Computed values

* VTiCN (space group R3m), at 7.5 GPa: HSE lowest optical-branch frequency at the BZ center (negative for an imaginary mode) 207.9 1/cm
* Ti3Cr2Ga6 (space group Pmmn): r²SCAN net magnetic moment μ 0.0 μ_B/atom